{"compound": "orthorhombic Al1 Ga2 Sr1", "space_group": "Pnma, orthorhombic", "system": "Si substitutional on Al (Si_Al), 1 of 8 replaced", "method": "PBEsol", "density of electronic states g(E) within roughly 0.4 eV on either side of the Fermi level [states/eV per atom]": 0.306}
{"compound": "monoclinic Mo10 P1 Si5", "space_group": "C2, monoclinic", "system": "neutral Si on the Mo site (Si_Mo) (6-fold site), supercell of 32 atoms", "method": "OFR2", "density of electronic states g(E) within roughly 0.4 eV on either side of the Fermi level [states/eV per atom]": 0.709}
{"compound": "orthorhombic Au4 Bi1 In2 Sb1", "space_group": "F222, orthorhombic", "method": "PBEsol", "remark": "doubtful", "density of electronic states g(E) within roughly 0.4 eV on either side of the Fermi level [states/eV per atom]": 0.405}
{"compound": "cubic Au1 Cu4 Gd1", "space_group": "F-43m, cubic", "system": "neutral Au vacancy (V_Au), supercell of 24 atoms", "method": "PBEsol+U+SOC", "density of electronic states g(E) within roughly 0.4 eV on either side of the Fermi level [states/eV per atom]": 0.453, "M_tot per cell [μB]": 28.48, "largest local spin magnetic moment μ_spin [μB]": 6.874, "maximum absolute local orbital moment [μB]": 0.006}
{"compound": "hexagonal B2 Ir3 Sc1", "space_group": "P6/mmm, hexagonal", "method": "AM05", "density of electronic states g(E) within roughly 0.4 eV on either side of the Fermi level [states/eV per atom]": 0.425}
{"compound": "tetragonal Mg1 Sn2 Y1", "space_group": "P4/mmm, tetragonal", "method": "HSE06", "density of electronic states g(E) within roughly 0.4 eV on either side of the Fermi level [states/eV per atom]": 0.436}
{"compound": "tetragonal Ir1 Pt10 Rh1", "space_group": "I4/mmm, tetragonal", "system": "biaxially strained by -1.5% in the (001) plane", "method": "r2SCAN+rVV10+SOC", "density of electronic states g(E) within roughly 0.4 eV on either side of the Fermi level [states/eV per atom]": 1.327}
{"compound": "tetragonal Cu1 S4 Se4 Zr4", "space_group": "I-4m2, tetragonal", "system": "P substitutional on S (P_S), 1 of 8 replaced", "method": "PBEsol", "density of electronic states g(E) within roughly 0.4 eV on either side of the Fermi level [states/eV per atom]": 0.229}
{"compound": "ZrNi3Ge2Si2", "space_group": "Pm", "method": "LDA", "density of electronic states g(E) within roughly 0.4 eV on either side of the Fermi level [states/eV per atom]": 0.412}
{"compound": "orthorhombic Re1 Te4 Ti1", "space_group": "Pmmn, orthorhombic", "method": "r2SCAN+rVV10", "density of electronic states g(E) within roughly 0.4 eV on either side of the Fermi level [states/eV per atom]": 0.422}
{"compound": "In2AlAs3", "space_group": "Cmcm", "method": "r2SCAN", "density of electronic states g(E) within roughly 0.4 eV on either side of the Fermi level [states/eV per atom]": 0.436}
{"compound": "tetragonal Al2 Cu1 Pt2 Ru1", "space_group": "P-4m2, tetragonal", "system": "neutral Al self-interstitial (Al_i), supercell of 24 atoms", "method": "r2SCAN+SOC", "density of electronic states g(E) within roughly 0.4 eV on either side of the Fermi level [states/eV per atom]": 0.595}
{"compound": "hexagonal Al5 W1", "space_group": "P6322, hexagonal", "system": "Sb substitutional on Al (Sb_Al) (site 1 of 3), 1 of 30 replaced", "method": "r2SCAN-L", "density of electronic states g(E) within roughly 0.4 eV on either side of the Fermi level [states/eV per atom]": 0.242}
{"compound": "Ni5Sb2", "space_group": "P-1", "method": "PBEsol", "density of electronic states g(E) within roughly 0.4 eV on either side of the Fermi level [states/eV per atom]": 0.746}
{"compound": "monoclinic Ge4 La3 Pt2", "space_group": "C2/m, monoclinic", "method": "r2SCAN", "density of electronic states g(E) within roughly 0.4 eV on either side of the Fermi level [states/eV per atom]": 0.466}
{"compound": "orthorhombic Au1 Rh2 Sc5", "space_group": "Fmmm, orthorhombic", "system": "neutral Sc on the Rh site (Sc_Rh), supercell of 32 atoms", "method": "PBEsol", "density of electronic states g(E) within roughly 0.4 eV on either side of the Fermi level [states/eV per atom]": 1.078}
{"compound": "monoclinic Hf1 Pd10 V1", "space_group": "C2/m, monoclinic", "method": "PBEsol", "density of electronic states g(E) within roughly 0.4 eV on either side of the Fermi level [states/eV per atom]": 0.831, "spin polarization near E_F [%]": 17.30, "largest local spin magnetic moment μ_spin [μB]": 0.738}
{"compound": "monoclinic Ta5 Ti1", "space_group": "P2/m, monoclinic", "method": "r2SCAN", "density of electronic states g(E) within roughly 0.4 eV on either side of the Fermi level [states/eV per atom]": 1.364}
{"compound": "monoclinic Mo1 S2 Te2 W1", "space_group": "P21/m, monoclinic", "system": "Bi substitutional on Mo (Bi_Mo), 1 of 4 replaced", "method": "optB88-vdW", "density of electronic states g(E) within roughly 0.4 eV on either side of the Fermi level [states/eV per atom]": 0.380}
{"compound": "orthorhombic Hf5 In3", "space_group": "Cmmm, orthorhombic", "method": "r2SCAN+D3(BJ)", "density of electronic states g(E) within roughly 0.4 eV on either side of the Fermi level [states/eV per atom]": 0.739}
{"compound": "orthorhombic copper(I) telluride", "space_group": "Cmcm, orthorhombic", "method": "rVV10", "density of electronic states g(E) within roughly 0.4 eV on either side of the Fermi level [states/eV per atom]": 0.446}
{"compound": "trigonal Nb1 S3 Se3 W2", "space_group": "P3m1, trigonal", "system": "vanadium substitutional on Nb, 1 of 4 replaced", "method": "r2SCAN+rVV10", "density of electronic states g(E) within roughly 0.4 eV on either side of the Fermi level [states/eV per atom]": 0.127, "spin polarization near E_F [%]": -36.31, "M_tot per cell [μB]": 3.549, "largest local spin magnetic moment μ_spin [μB]": 1.349}
{"compound": "orthorhombic Re1 S8 W1 Zr2", "space_group": "Pmm2, orthorhombic", "system": "+4.5% shear, axes [100] and [001]", "method": "HSE06", "density of electronic states g(E) within roughly 0.4 eV on either side of the Fermi level [states/eV per atom]": 0.177}
{"compound": "hexagonal Ga2 Sc1", "space_group": "P6/mmm, hexagonal", "method": "r2SCAN", "density of electronic states g(E) within roughly 0.4 eV on either side of the Fermi level [states/eV per atom]": 0.371}
{"compound": "orthorhombic Pd2 Ti1 Zr3", "space_group": "Amm2, orthorhombic", "method": "PBEsol", "density of electronic states g(E) within roughly 0.4 eV on either side of the Fermi level [states/eV per atom]": 0.753, "polycrystalline shear modulus in the Voigt-Reuss-Hill approximation [GPa]": 51.37, "E_VRH [GPa]": 137.1, "maximum zone-centre phonon frequency ω_max of the modelled cell [cm⁻¹]": 246.8, "alloy formation enthalpy from the I4/mmm parent compounds Zr2Pd and Ti2Pd [meV per atom]": 25.94, "Poisson's ratio (Voigt–Reuss–Hill average)": 0.334}
{"compound": "monoclinic Ga5 Ir2", "space_group": "C2/c, monoclinic", "method": "vdW-DF-cx", "density of electronic states g(E) within roughly 0.4 eV on either side of the Fermi level [states/eV per atom]": 0.186}
{"compound": "rhombohedral Te3 Y8", "space_group": "R-3m, rhombohedral", "system": "pressure: 2 GPa", "method": "PBEsol", "density of electronic states g(E) within roughly 0.4 eV on either side of the Fermi level [states/eV per atom]": 1.075}
{"compound": "hexagonal Al1 Cu3", "space_group": "P63/mmc, hexagonal", "system": "neutral H in an interstitial position (H_i), supercell of 24 atoms", "method": "PBEsol", "density of electronic states g(E) within roughly 0.4 eV on either side of the Fermi level [states/eV per atom]": 0.288}
{"compound": "In3S4", "space_group": "Fd-3m", "system": "+1% biaxial strain in the (001) plane", "method": "TASK", "density of electronic states g(E) within roughly 0.4 eV on either side of the Fermi level [states/eV per atom]": 0.336}
{"compound": "tetragonal C6 Ta2 Ti1 W3", "space_group": "P4mm, tetragonal", "method": "SOGGA", "density of electronic states g(E) within roughly 0.4 eV on either side of the Fermi level [states/eV per atom]": 0.399}
{"compound": "trigonal molybdenum mononitride", "space_group": "P31c, trigonal", "method": "LDA", "density of electronic states g(E) within roughly 0.4 eV on either side of the Fermi level [states/eV per atom]": 0.403}
{"compound": "orthorhombic Nb1 Se8 W3", "space_group": "Imm2, orthorhombic", "system": "Sb substitutional on W (Sb_W) (site 1 of 2), 1 of 6 replaced", "method": "rVV10", "density of electronic states g(E) within roughly 0.4 eV on either side of the Fermi level [states/eV per atom]": 0.273}